Q: What does MACE-MPA-0 (machine-learned potential) give for 2H delafossite silver cobalt oxide?
A: The cell volume (Z = 2) is 92.08 Å³ and the volume per atom is 11.51 Å³.

Task: estimate the DFT (r2SCAN) result for rhombohedral In₃IrO₆ (R3̄).
Answer: cell volume (hexagonal axes) 766.2 Å³ and number of atoms in the cell 60

Q: What does DFT (r2SCAN) give for trigonal KAg₃Cd(CN)₆ (P312)?
A: The cell volume is 337.8 Å³, the number of atoms in the cell is 17 and the volume per atom is 19.87 Å³.

Q: What does DFT-PBEsol give for rhombohedral In₂GaAlSe₆ (R3)?
A: The cell volume (hexagonal axes, 30 atoms) is 692.1 Å³.

Q: What does DFT-PBE give for cubic LiPtIn₂ (Fm3̄m)?
A: The cell volume is 288.7 Å³ and the number of atoms in the cell is 16.

Task: estimate the DFT (r2SCAN) result for orthorhombic mercury(II) chloride (Pnma).
Answer: cell volume 337.8 Å³ and number of atoms in the cell 12

Task: estimate the HSE03 result for monoclinic Hg₃ZnSeTe₃ (Pm).
Answer: cell volume (8 atoms) 258.8 Å³

Q: What does r²SCAN+rVV10 give for orthorhombic BaSnSe₂S (Pnma)?
A: The cell volume is 537.0 Å³ and the number of formula units Z is 4.